{"compound": "Y2RhSn4", "space_group": "No. 38", "method": "DFT (r2SCAN)", "colour parameter L*": 77, "CIELAB a*": 0.00, "b* value": 2, "CIELAB chroma": 2}
{"compound": "P4/nmm BaHfN2(001) on Pnma BaH2(001)", "method": "r2SCAN+rVV10", "W_sep [J m⁻²]": 0.74, "shortest interatomic distance across the interface [Å]": 2.59, "interface dipole potential step ΔV [eV]": -0.51}